Simulation summary

compound; space group; functional; result; expt.
Ag₂CO₃ (disilver carbonate); P2₁/m; r2SCAN meta-GGA; "shear modulus μ 16.7 GPa; elastic modulus (E) 46.2 GPa; Poisson coefficient 0.38; mass per unit volume 6.10 g/cc; incompressibility K 46.5 GPa; universal anisotropy index A^U 5.8"; density 6.1 g/cm³
Bi₁₀Se₃; R3̄m; r2SCAN+rVV10; "shear modulus μ 19.5 GPa; elastic modulus (E) 49.7 GPa; Poisson coefficient 0.28; mass per unit volume 9.05 g/cc; incompressibility K 33.9 GPa; universal anisotropy index A^U 2.2"; -
C₂₂H₂₆Br₂N₂O₂; P1̄; r2SCAN+rVV10; "shear modulus μ 6.5 GPa; elastic modulus (E) 16.7 GPa; Poisson coefficient 0.29; mass per unit volume 1.69 g/cc; incompressibility K 11.5 GPa; universal anisotropy index A^U 5.5"; -
YAg3Se3; R-3; r2SCAN meta-GGA; "shear modulus μ 22.2 GPa; elastic modulus (E) 57.5 GPa; Poisson coefficient 0.29; mass per unit volume 6.47 g/cc; incompressibility K 46.2 GPa; universal anisotropy index A^U 0.44"; -
Li2PbMg3O6; C2/m; r2SCAN meta-GGA; "shear modulus μ 92.1 GPa; elastic modulus (E) 223 GPa; Poisson coefficient 0.21; mass per unit volume 5.44 g/cc; incompressibility K 129 GPa; universal anisotropy index A^U 0.27"; -
TaNb4Ni4P4; I4/m; r2SCAN meta-GGA; "shear modulus μ 122 GPa; elastic modulus (E) 310 GPa; Poisson coefficient 0.28; mass per unit volume 8.76 g/cc; incompressibility K 231 GPa; universal anisotropy index A^U 0.05"; -
RbBO₂ (rubidium metaborate); R3̄c; r2SCAN meta-GGA; "shear modulus μ 12.3 GPa; elastic modulus (E) 32.9 GPa; Poisson coefficient 0.33; mass per unit volume 3.30 g/cc; incompressibility K 28.4 GPa; universal anisotropy index A^U 1.1"; -
BaSrO2; P4/mmm; r2SCAN meta-GGA; "shear modulus μ 45.6 GPa; elastic modulus (E) 116 GPa; Poisson coefficient 0.27; mass per unit volume 5.51 g/cc; incompressibility K 82.9 GPa; universal anisotropy index A^U 0.04"; -
YThB₅; Pnma; r2SCAN meta-GGA; "shear modulus μ 113 GPa; elastic modulus (E) 266 GPa"; -
Ca3PbSe4; Pm-3m; r2SCAN+rVV10; "shear modulus μ 34 GPa; elastic modulus (E) 83 GPa"; -
SrY2Te4; Pnma; r2SCAN+rVV10; "shear modulus μ 21 GPa; elastic modulus (E) 55 GPa"; -
HfNbB₃; Cmcm; r2SCAN meta-GGA; "shear modulus μ 231 GPa; elastic modulus (E) 537 GPa; Poisson coefficient 0.16; mass per unit volume 9.62 g/cc; incompressibility K 264 GPa; universal anisotropy index A^U 0.11"; -